Simulation summary

r²SCAN + spin-orbit coupling run on Cd1 O3 Zn2 (space group Cc, No. 9), hole transport (remark: The undoped crystal's own electrons and holes change the coefficient by 10 μV/K or more up to 10¹⁸ per cm³ at 600 K and up to 10¹⁹ at 900 K, and the second set's often at heavier doping and lower temperature too. Those values, of which some even have their sign reversed, hang on the gap, and on giving electrons and holes the same relaxation time. r2SCAN usually makes a gap too narrow. HSE06 gives these bands a gap of 1.72 eV) finished: Seebeck coefficient at 900 K (doping 1e+18 per cm³) = -204 μV/K, Seebeck coefficient at 900 K (doping 1e+19 per cm³) = 282 μV/K, Seebeck coefficient at 900 K (doping 1e+20 per cm³) = 408 μV/K, Seebeck coefficient at 900 K (doping 1e+21 per cm³) = 220 μV/K
r2SCAN meta-GGA run on SrAg2GeSe2S2 (space group C2) finished: mean phonon frequency (Ag) = 73 cm-1, mean phonon frequency (Sr) = 82 cm-1, mean phonon frequency (Ge) = 206 cm-1, mean phonon frequency (Se) = 139 cm-1, mean phonon frequency (S) = 221 cm-1
r2SCAN meta-GGA run on F6 Pd1 Zn2 (space group P3̄1m, No. 162) finished: mean electron mass = 23.00 m_e
r²SCAN+rVV10 shifted to the HSE06 gap run on Ca3As4 (space group Fdd2) finished: refractive index at long wavelengths = 3.43, electronic permittivity = 11.8, refractive index at 589 nm = 3.89, birefringence at long wavelengths = 0.587, birefringence at 589 nm = 1.325, onset of direct absorption at 1 per μm = 1.40 eV